MnBr2 (space group P-3m1) by optB88-vdW → heat of formation -0.83 eV atom⁻¹; vs lab value: formation enthalpy -91 kcal/mol (298 K)
InBiTe$_{3}$ (space group P2$_{1}$/m, monoclinic) by r2SCAN shifted to the HSE06 gap+SOC → computed absorption onset energy minus bandgap 0.26 eV, linear absorption coefficient (direct transitions, 589 nm) 25 per μm, ideal PCE at 0.5 μm absorber thickness (direct transitions only) 6.6 %
Pt$_{4}$TiCa$_{2}$Si$_{3}$ (space group P-4m2, tetragonal) by r2SCAN → mean imaginary part of the interband dielectric function from 800 to 2500 nm 28
CaAu2In (space group Fm-3m) by r2SCAN → volume per atom 21.3 Å³/atom
Pt$_{8}$CrW$_{3}$ (space group Pmmm, orthorhombic) by r2SCAN+DMFT at 600 K with a fixed double counting → proportion of states on the magnetic ions at the poorer edge of the DMFT band gap, defined as 0 if the gap is absent or set by a broad band 0.00 %
C5H11CuNO7S (space group P21) by r2SCAN+rVV10 → separation of the two highest valence bands in the VBM spin channel 0.00 eV
Np$_{2}$BaNa$_{2}$O$_{7}$ (space group I4/mmm, tetragonal) by r2SCAN+U → absolute value of the spin moment μ$_{S}$ at the Np site (SOC included) 1.64 μ_B
In$_{2}$Sc$_{2}$LaN$_{5}$ (space group Imm2, orthorhombic) by r2SCAN → electron effective mass 0.78 m_0
Ni$_{3}$Na$_{2}$Cl$_{8}$ (space group R-3m, rhombohedral) by r2SCAN+U → D$_{calc}$ 2.97 g/cc, energy relative to competing phases 20 meV atom⁻¹
Zr$_{3}$HfSc$_{4}$ (space group Pmn2$_{1}$, orthorhombic) by r2SCAN → bulk modulus K 75 GPa
Fe2Ga2O5 (space group P-3m1) by PBEsol+DMFT → largest persistent d-electron local moment in the paramagnet 3.851 μ_B, maximum short-time (τ = 0) d-shell moment 3.872 μ_B
Rh$_{2}$Ni (space group Immm, orthorhombic), keeping the IrRh$_{2}$ lattice by WC → computed E$_{gap}$ 0.00 eV
Cr2ZrO7 (space group Pnnm) by HSE06 → computed minimum direct band gap 0.51 eV
La$_{2}$Te$_{3}$ (dilanthanum tritelluride) (space group I-42d, tetragonal) by r2SCAN+rVV10 → DOS-weighted average of E − E$_{VBM}$ over occupied Te 5p states -2.08 eV
ZrCu$_{2}$Sr$_{2}$Se$_{5}$ (space group C2/m, monoclinic) by r2SCAN → computed E$_{gap}$ 0.16 eV
AlMoHf$_{6}$ (space group C2/m, monoclinic), neutral hafnium-on-aluminum antisite (HfAl), 32-site supercell by r2SCAN → N(E) within ~0.4 eV of E$_{F}$ 1.008 states/eV per atom
ZrBiO$_{4}$ (space group P-1, triclinic), hole transport by HSE06+SOC → 900 K Seebeck coefficient when doped to 1e+18 carriers per cubic centimeter 793 uV/K, 900 K Seebeck coefficient when doped to 1e+19 carriers per cubic centimeter 595 uV/K, 900 K Seebeck coefficient when doped to 1e+20 carriers per cubic centimeter 396 uV/K, 900 K Seebeck coefficient when doped to 1e+21 carriers per cubic centimeter 196 uV/K
monoclinic zirconium oxide (space group P2$_{1}$/c, monoclinic), complex formed by a chlorine substitutional on oxygen and a scandium substitutional on zirconium (ClO–ScZr) by HSE06 (remark: shallow levels aren't counted) → q$_{min}$ (most negative stable charge) -1 e
MnZn$_{2}$TeO$_{6}$ (space group C2/c, monoclinic) by r2SCAN+U → bulk modulus K 147 GPa
Cr$_{2}$Ca$_{2}$O$_{5}$ (space group Ima2, orthorhombic) by r2SCAN+U → spontaneous polarization P$_{s}$ 31.6 μC cm⁻², switching energy barrier ΔE (upper limit) 65.5 meV atom⁻¹, polar well depth ΔE per atom (upper bound) 65.5 meV atom⁻¹, upper bound on the ideal switching field 100 MV/cm, energy of the nonpolar reference structure relative to the polar phase 65.5 meV atom⁻¹
UAgNaSe$_{3}$ (space group Cmcm, orthorhombic) by r2SCAN+rVV10 → computed minimum direct band gap 0.67 eV
Rh$_{3}$SBr$_{7}$ (space group P3m1, trigonal) by HSE06 → computed electronic band gap of a single layer 2.46 eV
GaTi$_{4}$GeN$_{2}$ (space group P-6m2, hexagonal) by PBEsol → N(E) within ~0.2 eV of E$_{F}$ 0.472 states/eV per atom, VRH shear modulus G 107.7 GPa, E$_{Hill}$ 268.8 GPa, elastic constant C$_{11}$ 296.9 GPa, elastic constant C$_{12}$ 108.1 GPa, elastic constant C$_{13}$ 120.5 GPa
RhPdAgO$_{4}$ (space group Imma, orthorhombic), (011) surface, terminated by half a layer of Pd, with Ag beneath, from the bulk band edges by HSE06 → surface ionization potential (IP) 5.15 eV